First-principles data

* Ba$_2$O$_2$F$_2$ (#12): HSE theoretical minimum vertical gap between the valence and conduction bands 4.48 eV